SrNi₂(AsO₄)₂ [R3̄, rhombohedral]
functional: r²SCAN+U
bandgap pressure coefficient αP: 24.1 meV/GPa
calculated slope of Eg versus the natural logarithm of volume: -1.45 eV
calculated hydrostatic deformation potential of the lowest direct gap (dE/d ln V): -1.45 eV
log-log slope of magnetic moment versus volume: 0.00
modulus of hydrostatic compression: 60.2 GPa

Ag₂Cu(SeO₃)₂ [C2/m, monoclinic]
functional: r²SCAN+rVV10
bandgap pressure coefficient αP: -11.5 meV/GPa
calculated slope of Eg versus the natural logarithm of volume: 0.36 eV
calculated hydrostatic deformation potential of the lowest direct gap (dE/d ln V): 0.32 eV
log-log slope of magnetic moment versus volume: 0.09
modulus of hydrostatic compression: 31.6 GPa